Formula & Space group & Theory & Result \\
\hline
monoclinic MnNi$_{2}$Pd$_{8}$ & C2/m, monoclinic & r2SCAN & E$_{hull}$ 26 meV/atom; E$_{coh}$ per atom 4.25 eV/atom; N(E$_{F}$) 0.76 per eV per atom; Sommerfeld constant without mass enhancement 19.8 mJ/(mol K²); crystallographic density D$_{x}$ 10.81 g cm⁻³ \\
Pd2PtPb & P4/mmm & r2SCAN & E$_{hull}$ 0.0 meV/atom; E$_{coh}$ per atom 4.44 eV/atom; N(E$_{F}$) 0.19 per eV per atom; Sommerfeld constant without mass enhancement 1.76 mJ/(mol K²); crystallographic density D$_{x}$ 15.06 g cm⁻³; E$_{form}$ (SOC) -0.223 eV/atom \\
tetragonal ScRh$_{2}$Zn & P4/mmm, tetragonal & r2SCAN & E$_{hull}$ 0.0 meV/atom; E$_{coh}$ per atom 4.93 eV/atom; N(E$_{F}$) 0.35 per eV per atom; Sommerfeld constant without mass enhancement 3.32 mJ/(mol K²); crystallographic density D$_{x}$ 8.93 g cm⁻³ \\
InGaO2 & R-3m & r2SCAN & E$_{hull}$ 49 meV/atom; E$_{coh}$ per atom 4.37 eV/atom; N(E$_{F}$) 0.017 per eV per atom; Sommerfeld constant without mass enhancement 0.16 mJ/(mol K²); crystallographic density D$_{x}$ 7.12 g cm⁻³ \\
orthorhombic Y$_{2}$As & Cmcm, orthorhombic & r2SCAN+rVV10 & E$_{hull}$ 124 meV/atom; E$_{coh}$ per atom 5.01 eV/atom; N(E$_{F}$) 0.64 per eV per atom; Sommerfeld constant without mass enhancement 4.56 mJ/(mol K²); crystallographic density D$_{x}$ 5.49 g cm⁻³ \\
NiPtZn & Amm2 & r2SCAN & E$_{hull}$ 97 meV/atom; E$_{coh}$ per atom 4.26 eV/atom; N(E$_{F}$) 0.50 per eV per atom; Sommerfeld constant without mass enhancement 3.54 mJ/(mol K²); crystallographic density D$_{x}$ 13.56 g cm⁻³; E$_{form}$ (SOC) -0.312 eV/atom \\
hexagonal Y$_{5}$In$_{3}$S & P6$_{3}$/mcm, hexagonal & r2SCAN & E$_{hull}$ 0.0 meV/atom; E$_{coh}$ per atom 4.42 eV/atom; N(E$_{F}$) 0.65 per eV per atom; Sommerfeld constant without mass enhancement 13.68 mJ/(mol K²); crystallographic density D$_{x}$ 5.65 g cm⁻³ \\
monoclinic V$_{2}$Se$_{3}$ & C2/c, monoclinic & r2SCAN & E$_{hull}$ 33 meV/atom; E$_{coh}$ per atom 4.36 eV/atom; N(E$_{F}$) 0.23 per eV per atom; Sommerfeld constant without mass enhancement 2.70 mJ/(mol K²); crystallographic density D$_{x}$ 5.63 g cm⁻³ \\